Simulation summary

When CaV3O6 (space group P21/c) is calculated with r2SCAN+U (remark: the magnetic order is undecided), the net magnetization is 0.50 μ_B/atom. We ran r2SCAN on ordered K1.5Na0.5CrO4 (space group No. 164) and found that its unsigned quadrupole coupling constant (QCC) of Cr is 6.08 MHz and its maximum chromium nuclear quadrupole resonance (NQR) frequency is 3.04 MHz.